Y4FeZn (C2/c) by r2SCAN -> largest spin moment within a sphere 2.34 μB
Rb2PtO2 (I4/mmm) by r2SCAN -> largest spin moment within a sphere 0.70 μB